First-principles data

With HSE06+SOC, we obtain for conduction electrons in ZnCdTe2 in Cm a (PF/τ)_max (900 K, abs(S) ≥ 100 μV/K) of 6.4 ×10¹⁰ W/(m K² s).
Calculations on IrSr2P in P2_1/m with r2SCAN+rVV10 yield an interband ε2 at 0.5 eV of 22, an interband ε2 at 0.75 eV of 14, an interband ε2 at 1 eV of 12, an interband ε2 at 1.25 eV of 14, an interband ε2 at 1.5 eV of 11 and an interband ε2 at 2 eV of 9.9.
With r2SCAN+rVV10, we obtain for Y8GeP3Te3 in R-3m an Y 4d partial density of states at the Fermi level per eV per Y atom of 0.68, a Ge 4s partial density of states at the Fermi level per eV per Ge atom of 0.005, a Ge 4p partial density of states at the Fermi level per eV per Ge atom of 0.051, a P 3p partial density of states at the Fermi level per eV per P atom of 0.061, a Te 5s partial density of states at the Fermi level per eV per Te atom of 0.003 and a Te 5p partial density of states at the Fermi level per eV per Te atom of 0.082.
Calculations on the (101) NbTlI3Br2Cl surface in P1 with r2SCAN+rVV10 (remark: may be polar) yield a surface energy per unit area of 0.18 J m-2.
With HSE06, we obtain for the (001) surface of InGa2Cl7 in Pna21 (ending in Cl over Cl, from the bulk band edges) a CBM depth below vacuum of 3.29 eV.
With r2SCAN, we obtain for HgCaO2 in R-3m a shear modulus G of 17.0 GPa, an elastic modulus (E) of 47.4 GPa, a ν of 0.40, a crystal density of 6.56 g/cc, a B of 68.5 GPa and a universal anisotropic index of 19.
Calculations on a dilute P solute in NiSi2 in Fm-3m with r2SCAN (remark: it replaces Si; with a chemical potential of -0.1 eV for the replaced atom) yield a solution enthalpy referenced to the pure solute element of 0.52 eV.
With r2SCAN+rVV10, we obtain for the (110) surface plane of coloradoite (mercury telluride) (terminated by HgTe over HgTe) a surface energy per unit area of 0.26 J m-2.
Calculations on RhCo5Ti6 in Immm with r2SCAN yield a formation energy from the elements of -0.47 eV atom⁻¹.
With r2SCAN+rVV10, we obtain for P-3m1 HfS2(0001) on R-3 CaSnO3(0001) a work of interfacial separation of 0.35 J m-2, a d_min (film–substrate) of 2.86 Å and a dipole-induced potential shift at the interface of 0.94 eV.
Calculations on the Cu/Ru interface with r2SCAN yield a specific interface energy σ_int of 1.05 J m-2 and an ideal work of adhesion of 3.363 J m-2.
With r2SCAN+U, we obtain for NiMgF6 in R-3 an average volume of magnesium atoms by Bader partitioning of 4.6 Å3, an average volume of nickel atoms by Bader partitioning of 6.0 Å3 and an average volume of fluorine atoms by Bader partitioning of 12.9 Å3.
Calculations on GaIn3Se3S in R3m (shear strain of +4.5% between the [1-100] and [0001] directions) with HSE06+D3(BJ) yield a lowest zone-centre optic mode frequency (negative when imaginary) of 11.74 cm⁻¹.
Calculations on CuCaLiGeSe4 in I-4 with r2SCAN yield a net magnetization of 0.00 Bohr magnetons per atom.
Calculations on a Pd atom occupying an Al lattice site (site 1 of 2) in D022 vanadium trialuminide in I4/mmm (sublattice concentration 1/27) with LDA yield an electronic density of states near the Fermi level (within about 0.4 eV) of 0.466 states/eV per atom.
With r2SCAN+rVV10, we obtain for Nb(110) on MgF2(110) (rutile structure) an interlayer distance at the interface of 2.13 Å.
Calculations on AgCaF6 in P-1 with r2SCAN yield a bulk elastic modulus of 44 GPa.
With r2SCAN, we obtain for Ga3Ir4La2Sb in P-4m2 a spectral width of the hyperbolic regime of 0.08 eV and an interband ε2 averaged over 800–2500 nm of 35.
With r2SCAN with HSE06 band edges, we obtain for a H interstitial defect in Nb2Ba4TeO12 in R3m (under the most favorable growth conditions for the defect) a ΔHf (EF = E_VBM + Eg/2) of 0.16 eV.
With r2SCAN+rVV10, we obtain for ZnGeF4 in C2/c a magnitude of the Ge quadrupole coupling constant of 44.9 MHz and a highest pure quadrupole resonance frequency of germanium of 6.96 MHz.
With r2SCAN, we obtain for the (001) surface of TaPd in P4/nmm (remark: on (001), nearest to Pd) a r2SCAN H2(g) dissociative chemisorption barrier of 0.3 eV, a r2SCAN energy of H2 fragments coadsorbed on neighboring sites of -0.79 eV and an ETS(H2 dissociation, r²SCAN) of 0.30 eV.
With r2SCAN, we obtain for FeBaAsO in P4/nmm a Ba 5d partial density of states at the Fermi level per eV per Ba atom of 0.11, a Fe 3d partial density of states at the Fermi level per eV per Fe atom of 0.68, an As 4s partial density of states at the Fermi level per eV per As atom of 0.015, an As 4p partial density of states at the Fermi level per eV per As atom of 0.085 and an O 2p partial density of states at the Fermi level per eV per O atom of 1.74.
With r2SCAN+U, we obtain for KMoO5PCl in P4/nmm a formation energy from the elements of -2.25 eV atom⁻¹.
Calculations on PdMn3Nb2 in P6_3/mmc with HISS (remark: doubtful: it relaxed to a cell whose proportions differ from the given one's by over 8%) yield an atomic volume of 13.7 Å^3/atom.